r²SCAN predicts that trigonal ordered PtSb0.5As0.5 (P3m1) has an energy above hull of 95 meV/atom, a cohesive energy of 4.56 eV/atom, a states at Fermi level of 0.37 per eV per atom, an unenhanced Sommerfeld coefficient of 1.76 mJ/(mol K²), a density of 11.36 g/cm³ and a formation energy with spin-orbit coupling of -0.344 eV/atom.
r²SCAN predicts that cubic Sr2Mg6IrPt (Fm-3m) has an energy above hull of 70 meV/atom, a cohesive energy of 3.01 eV/atom, a states at Fermi level of 0.36 per eV per atom, an unenhanced Sommerfeld coefficient of 8.6 mJ/(mol K²), a density of 4.49 g/cm³ and a formation energy with spin-orbit coupling of -0.334 eV/atom.